We ran DFT-r2SCAN on B2Ni7Zr3 (space group No. 166) and found that its Ni d-band mismatch vs. Pd (occupied states) is 0.35 eV.